- PbS [P6₃/mmc]: SCAN average electron effective mass 0.29 mₑ [measured: PbS (Fm-3m): electron mass = 0.16 m_e (300 K, n-type, 1-17e17 cm-3, apparent Faraday mass assuming spherical energy surfaces, Faraday rotation)]
- hexagonal Na3Sb [P63/mmc], +2% biaxial strain in the (0001) plane: PBE+D3(BJ) average electron effective mass 0.06 mₑ